Cs2ZnSnSe4 (space group I-42m)
functional: hybrid DFT (HSE06)
conventional cell volume: 531.9 Å³
number of atoms in the cell: 16
volume per atom: 33.24 Å³

Ba₄GeP (space group No. 123)
functional: OFR2
conventional cell volume: 232.1 Å³
number of atoms in the cell: 6
volume per atom: 38.69 Å³

CuGaNa₂O₄ (space group No. 10)
functional: r²SCAN+U
conventional cell volume (8 atoms): 85.28 Å³

1T-CCl₂Lu₂ (space group No. 164)
functional: DFT (r2SCAN)
conventional cell volume (5 atoms): 104.7 Å³

diantimony pentoxide (Sb₂O₅) (space group No. 56)
functional: hybrid DFT (HSE06)
conventional cell volume (Z = 8): 689.4 Å³
volume per atom: 12.31 Å³

AgCdInS₃ (space group No. 8)
functional: r²SCAN+rVV10
conventional cell volume: 294.5 Å³
number of formula units Z: 2

CoCu6Al7 (space group P2/m)
functional: DFT (PBEsol)
conventional cell volume (14 atoms): 176.5 Å³

GeSe₄Sn₃ (space group No. 6)
functional: r²SCAN+rVV10
conventional cell volume (16 atoms): 422.4 Å³
volume per atom: 26.40 Å³

CoRu₂ (space group No. 194)
functional: DFT (PBEsol)
conventional cell volume: 74.40 Å³
number of formula units Z: 2

CdGeLi₂S₄ (space group No. 31)
functional: BEEF-vdW
conventional cell volume: 351.2 Å³
number of formula units Z: 2

O₂SbY₂ (space group No. 139)
functional: MACE-MPA-0 (machine-learned potential)
conventional cell volume (10 atoms): 198.8 Å³

KLiSe₂Zn (space group No. 119)
functional: PET-OMat-S (machine-learned potential)
conventional cell volume: 240.2 Å³
number of formula units Z: 2